Calculated properties

IrNi2Cu2Al5 [Cm]
functional: DFT (PBE)
unit cell volume (20 atoms): 278.8 Å³

MoS2 [P6_3/mmc]
functional: DFT-LDA
volume of the conventional unit cell: 101.9 Å³
number of atoms in the cell: 6
volume per atom: 16.99 Å³

Sr2PdPtO6 [P2_1/m]
functional: r²SCAN+rVV10
cell volume (Z = 2): 270.2 Å³

Y2ScNiCu2Al3 [Amm2]
functional: DFT (r2SCAN)
cell volume: 323.1 Å³
number of formula units Z: 2

MgHgMn2Te4 [R3m]
functional: DFT (PBEsol)
remark: not the ground state
unit cell volume (hexagonal axes, 24 atoms): 772.4 Å³

CsRbAuI [F-43m]
functional: PET-MAD-S 1.6+D3(BJ) (machine-learned potential)
volume of the conventional unit cell: 654.4 Å³
number of atoms in the cell: 16

CsNa2As [Fm-3m]
functional: PET-OMAD-S (machine-learned potential)
unit-cell volume: 448.5 Å³
number of formula units Z: 4
volume per atom: 28.03 Å³

YNbPt2 [Amm2]
functional: DFT (PBEsol)
unit-cell volume (8 atoms): 150.4 Å³

Mg3N2 [R-3c]
functional: DFT (r2SCAN)
conventional cell volume (hexagonal axes): 358.8 Å³
number of atoms in the cell: 30
volume per atom: 11.96 Å³

MnNi3Pt12 [P4/mmm]
functional: DFT (r2SCAN)
volume of the unit cell (Z = 1): 231.4 Å³

SrGaBi [Pnma]
functional: MACE-MPA-0 (machine-learned potential)
unit-cell volume: 389.5 Å³
number of formula units Z: 4

Sc2Ti6AsP3 [Amm2]
functional: PET-OMAD-S (machine-learned potential)
volume of the conventional unit cell: 371.0 Å³
number of formula units Z: 2

Cu2ZnPbSe4 [I-4]
functional: DFT (PBEsol)
volume of the conventional unit cell (Z = 2): 374.1 Å³

CeHgSbO [P4/nmm]
functional: DFT (r2SCAN)
conventional cell volume: 182.5 Å³
number of formula units Z: 2
volume per atom: 22.81 Å³

Zn15BeO16 [Cm]
functional: DFT-LDA
unit cell volume (Z = 2): 702.1 Å³

TeO2 [P2_1/c]
functional: r²SCAN+rVV10
unit cell volume: 195.6 Å³
number of atoms in the cell: 12